First-principles data

| formula | space group | functional | result |
|---|---|---|---|
| Au3Pt | R-3m | r2SCAN | unit cell volume (hexagonal axes, Z = 3) 202.6 Å³; volume per atom 16.88 Å³ |
| Pd6GeSi2 | P-62m | MACE-MPA-0 (machine-learned potential) | cell volume (9 atoms) 133.5 Å³ |
| β-moly disilicide | P6222 | PBEsol | unit cell volume (9 atoms) 119.0 Å³; volume per atom 13.22 Å³ |
| Al4GaLa3O12 | Cm | MACE-MPA-0+D3(BJ) (machine-learned potential) | unit cell volume (40 atoms) 529.1 Å³ |
| In2SeS | P21/m | MACE-MPA-0+D3(BJ) (machine-learned potential) | cell volume (8 atoms) 198.9 Å³; volume per atom 24.87 Å³ |
| Sc3Se4 | C2/m | r2SCAN+rVV10 | unit cell volume 315.8 Å³; number of formula units Z 2 |
| 1T-hafnium(IV) telluride | - | LDA | conventional cell volume 82.07 Å³; number of atoms in the cell 3; volume per atom 27.36 Å³ |
| Cu2CsCl2I | P21/m | PET-OMAD-S+D3(BJ) (machine-learned potential) | conventional cell volume (12 atoms) 301.2 Å³; volume per atom 25.10 Å³ |
| LaPtSi | P4/nmm | r2SCAN+rVV10 | unit cell volume 126.4 Å³; number of formula units Z 2; volume per atom 21.06 Å³ |
| Mg6Li8Rb5H8F17 | Amm2 | r2SCAN+rVV10 | unit cell volume (88 atoms) 983.8 Å³ |
| SnTe3 | Pmmn | rev-vdW-DF2 | unit-cell volume 255.1 Å³; number of formula units Z 2; volume per atom 31.89 Å³ |
| Sn5ZnNa2 | C2 | r2SCAN | unit-cell volume 454.4 Å³; number of atoms in the cell 16; volume per atom 28.40 Å³ |
| KNa3Au8 | P3m1 | PET-MAD-S 1.6 (machine-learned potential) | unit cell volume 252.3 Å³; number of formula units Z 1 |
| Ti2MoHfO8 | Pmmm | PBEsol | volume of the unit cell 133.5 Å³; number of formula units Z 1 |
| Tl2PdSi2 | P-3m1 | LDA | cell volume V (Z = 1) 104.9 Å³ |
| HfZrSr2O6 | Cm | PBEsol | cell volume 279.3 Å³; number of formula units Z 2; volume per atom 13.97 Å³ |
| Au2BeSiTe4 | I-42m | PBEsol | conventional cell volume 435.0 Å³; number of formula units Z 2 |
| TaAgCl8 | P2/c | r2SCAN+rVV10 | cell volume V (20 atoms) 508.4 Å³ |
| Ni2CeGe2 | I4/mmm | PET-OMat-S (machine-learned potential) | unit cell volume (Z = 2) 167.1 Å³ |
| Pb4AlCu3Ca2 | P-4m2 | PET-OMat-S (machine-learned potential) | cell volume 241.5 Å³; number of formula units Z 1 |
| Ti3NbO8 | C2/m | revPBE | conventional cell volume (Z = 2) 268.9 Å³; volume per atom 11.20 Å³ |
| In3AuAs2Te2 | P-4m2 | PBEsol+D4 | unit cell volume (8 atoms) 238.3 Å³ |
| SnPdHo | Pnma | r2SCAN | unit cell volume (12 atoms) 260.2 Å³; volume per atom 21.68 Å³ |
| YRe2 | P63/mmc | r2SCAN | unit cell volume 222.8 Å³; number of formula units Z 4; volume per atom 18.57 Å³ |